SnSiGe2 [P-4m2], B substituting for Si (site 2 of 2), 1 in 6 by DFT (r2SCAN) => lattice constant a 4.053 Å, lattice constant c 17.55 Å, mean distance from the doped site to its 4 nearest neighbours 2.181 Å, change in volume per atom -3.245 %
gadolinium phosphide (GdP₅) [P2₁/m], T/K = 600 by DFT (r2SCAN) => cubic forces at classical thermal displacements percent of harmonic 23, four phonon percent of heat carrying phonons scattering 7, tunnelling percent of conductivity 4
Fe4Ni2AlGa [P-4m2], 1 + 1 superlattice by PET-OMat-S (machine-learned potential) => shear modulus (Hill average) 79.58 GPa, Young's modulus (Hill average) 206.1 GPa, Poisson's ratio (Hill average) 0.295, longitudinal speed of sound in a polycrystal 5.954 km/s, transverse speed of sound in a polycrystal 3.211 km/s, elastic Debye temperature 469.2 K
Li4Dy3TmS8 [R-3m] by DFT (r2SCAN) (remark: 4f levels left out) => calculated band gap 2.34 eV
C₁₂H₁₁ClN₂O₃ [P2₁] by r2SCAN+rVV10 => nearest neighbours (C–Cl) 1.74 Å
intermetallic ScZrAg [C2/m] by DFT (r2SCAN) => electrons per atom (filled shells, Sc 3d) 1.8, band centre from the Fermi level (filled shells, Sc 3d) -1.31 eV, electrons per atom (filled shells, Zr 4d) 3.2, band centre from the Fermi level (filled shells, Zr 4d) -1.25 eV, electrons per atom (filled shells, Ag 4d) 9.8, band centre from the Fermi level (filled shells, Ag 4d) -5.17 eV
NiSiGe [P4/nmm], 1 + 1 superlattice by DFT (LDA) => formation energy -0.34 eV per atom
intermetallic Mg₅Rh₄Pd [P4/mmm] by DFT (r2SCAN) => elastic constant (C11) 187 GPa, elastic constant (C12) 92.6 GPa, elastic constant (C13) 90.5 GPa, elastic constant (C33) 188 GPa, elastic constant (C44) 75.3 GPa, elastic constant (C66) 76.7 GPa